hybrid DFT (HSE06) gives La₂Pd₄Sn₃Si [P4̄m2] a volume of the unit cell of 216.0 Å³ and a number of formula units Z of 1.
r2SCAN+D3(BJ)-ATM gives NaMgGaO₃ [C2/c] a cell volume of 274.3 Å³ and a number of formula units Z of 4.
DFT (r2SCAN) predicts that Zr₄BN₃ [Pm3̄m] has a unit-cell volume (8 atoms) of 101.0 Å³ and a volume per atom of 12.62 Å³.
DFT-PBEsol predicts that GaAlPSb [P3m1] has a volume of the unit cell (4 atoms) of 98.10 Å³.
vdW-DF3-opt2 gives TiNbSe [P4/nmm] a unit cell volume of 109.4 Å³, a number of formula units Z of 2 and a volume per atom of 18.23 Å³.
DFT-PBEsol predicts that In₃GaN₃As [Cm] has a volume of the unit cell (Z = 2) of 272.9 Å³ and a volume per atom of 17.06 Å³.
DFT (r2SCAN) predicts that NiRh₂InB [P4/mmm] has a unit cell volume of 65.60 Å³ and a number of atoms in the cell of 5.
rev-vdW-DF2 gives WNb2S4Se2 [P3m1] a cell volume (Z = 1) of 182.3 Å³.